DFT results

At the DFT-r2SCAN level, the (100) facet of Mg3O7Sn2 [Cmc21] shows a surface energy of 1.3 J/m².
At the r²SCAN+U level, MgV6O14(OH)2·2H2O [P1] shows a mean Bader basin volume (Mg) of 5.2 Å³, a mean Bader basin volume (V) of 7.2 Å³, a mean Bader basin volume (O) of 15.8 Å³ and a mean Bader basin volume (H) of 2.0 Å³.